La$_4$Al$_2$O$_9$ [P2$_1$/c, monoclinic], vacancy on the La sublattice (V$_{\mathrm{La}}$), 4e site at (0.17, 0.63, 0.57), most favorable growth conditions for the defect / r²SCAN with HSE06 band edges (remark: further charges may be stable) / ΔE$_f$(q = -3) with the Fermi energy at the VBM: 10.61 eV
GaAlSb$_2$ [R3m, rhombohedral], Mg-for-Ga substitution (Mg$_{\mathrm{Ga}}$), at the allowed chemical potentials that minimize its formation energy / r²SCAN+rVV10 with HSE06 band edges / ΔE$_f$(q = 0) with the Fermi energy at the VBM: 0.89 eV / ΔE$_f$(q = -1) with the Fermi energy at the VBM: 0.92 eV
Tc$_3$Se$_4$I [P2$_1$/c, monoclinic], Te-for-I substitution (Te$_{\mathrm{I}}$), at the allowed chemical potentials that minimize its formation energy / r²SCAN+rVV10 with HSE06 band edges / ΔE$_f$(q = +1) with the Fermi energy at the VBM: 0.09 eV / ΔE$_f$(q = 0) with the Fermi energy at the VBM: 0.09 eV / ΔE$_f$(q = -1) with the Fermi energy at the VBM: 1.14 eV
LaCuOS (lanthanum copper oxysulfide) [P4/nmm, tetragonal], vacancy on the O sublattice (V$_{\mathrm{O}}$), at the allowed chemical potentials that minimize its formation energy / r²SCAN with HSE06 band edges (remark: further charges may be stable) / ΔE$_f$(q = +2) with the Fermi energy at the VBM: -0.07 eV / ΔE$_f$(q = +1) with the Fermi energy at the VBM: 1.25 eV / ΔE$_f$(q = 0) with the Fermi energy at the VBM: 3.46 eV
AlN [Fm-3m], Al vacancy, in the growth that favours it most / r²SCAN with HSE06 band edges (remark: further charges may be stable) / ΔE$_f$(q = -2) with the Fermi energy at the VBM: 8.32 eV / ΔE$_f$(q = -3) with the Fermi energy at the VBM: 9.45 eV
monoclinic AlNbO4 [C2/m], interstitial Al, in the growth that favours it most / r²SCAN with HSE06 band edges (remark: further charges may be stable) / ΔE$_f$(q = +3) with the Fermi energy at the VBM: -5.88 eV / ΔE$_f$(q = +2) with the Fermi energy at the VBM: -2.34 eV / ΔE$_f$(q = +1) with the Fermi energy at the VBM: 1.09 eV / ΔE$_f$(q = 0) with the Fermi energy at the VBM: 4.81 eV
cubic perovskite barium stannate, F-for-O substitution (F$_{\mathrm{O}}$), at the allowed chemical potentials that minimize its formation energy / r²SCAN with HSE06 band edges (remark: further charges may be stable) / ΔE$_f$(q = +1) with the Fermi energy at the VBM: -2.08 eV
LaPS [Pnma, orthorhombic], F-for-S substitution (F$_{\mathrm{S}}$), growth environment most conducive to this defect, lattice site 4c (0.01, 0.25, 0.31) / r²SCAN with HSE06 band edges (remark: further charges may be stable) / ΔE$_f$(q = +1) with the Fermi energy at the VBM: 0.05 eV
perovskite barium zirconium sulfide [Pnma, orthorhombic], interstitial S (S$_{\mathrm{i}}$), at the allowed chemical potentials that minimize its formation energy / r²SCAN+rVV10 with HSE06 band edges (remark: further charges may be stable) / ΔE$_f$(q = +4) with the Fermi energy at the VBM: -1.44 eV / ΔE$_f$(q = +3) with the Fermi energy at the VBM: -0.96 eV / ΔE$_f$(q = +2) with the Fermi energy at the VBM: -0.53 eV / ΔE$_f$(q = +1) with the Fermi energy at the VBM: 0.49 eV / ΔE$_f$(q = 0) with the Fermi energy at the VBM: 0.95 eV / ΔE$_f$(q = -1) with the Fermi energy at the VBM: 3.36 eV
BeGeN$_2$ [I$\bar{4}$2d, tetragonal], antisite N on the Ge sublattice (N$_{\mathrm{Ge}}$), assuming phase equilibrium with the bulk decomposition products / r²SCAN with HSE06 band edges / ΔE$_f$(q = +1) with the Fermi energy at the VBM: 5.46 eV / ΔE$_f$(q = 0) with the Fermi energy at the VBM: 7.57 eV / ΔE$_f$(q = -1) with the Fermi energy at the VBM: 10.81 eV / ΔE$_f$(q = -2) with the Fermi energy at the VBM: 14.23 eV / ΔE$_f$(q = -3) with the Fermi energy at the VBM: 18.88 eV
Hf$_3$TiO$_8$ [P$\bar{1}$, triclinic], Al-for-Ti substitution (Al$_{\mathrm{Ti}}$), at the allowed chemical potentials that minimize its formation energy / r²SCAN with HSE06 band edges / ΔE$_f$(q = +1) with the Fermi energy at the VBM: 1.40 eV / ΔE$_f$(q = 0) with the Fermi energy at the VBM: 1.98 eV / ΔE$_f$(q = -1) with the Fermi energy at the VBM: 3.02 eV
Zn4Se3S [P-43m], Zn vacancy, in the growth that favours it most / r²SCAN with HSE06 band edges (remark: further charges may be stable) / ΔE$_f$(q = +2) with the Fermi energy at the VBM: 1.77 eV / ΔE$_f$(q = -2) with the Fermi energy at the VBM: 3.67 eV
La3CuGeSe7 [P63], Mg on Cu's site, in the growth that favours it most / r²SCAN+rVV10 with HSE06 band edges (remark: further charges may be stable) / ΔE$_f$(q = +1) with the Fermi energy at the VBM: -0.60 eV / ΔE$_f$(q = 0) with the Fermi energy at the VBM: 1.51 eV
CaMgP2O7 [P-1], Ca on Mg's site, in the growth that favours it most / r²SCAN with HSE06 band edges (remark: further charges may be stable) / ΔE$_f$(q = 0) with the Fermi energy at the VBM: 0.35 eV
ZrTiO$_4$ (zirconium titanate) [P2/c, monoclinic], antisite Ti on the Zr sublattice (Ti$_{\mathrm{Zr}}$), at the allowed chemical potentials that minimize its formation energy / r²SCAN with HSE06 band edges / ΔE$_f$(q = -1) with the Fermi energy at the VBM: 4.71 eV